DFT results

trigonal Ag2MgTe2 (space group #164)
functional: r2SCAN+rVV10
total spin moment: 0.00 μB/formula unit

monoclinic RuOsTe4 (space group #10)
functional: r2SCAN meta-GGA
total magnetic moment: 0.00 μB/formula unit

ZrFe4Al8 (space group I4/mmm)
functional: r2SCAN meta-GGA
magnetic moment: 6.36 μB per formula unit

Mn2SiO4 (space group I-42d)
functional: r2SCAN meta-GGA
net magnetic moment per formula unit: 0.00 μB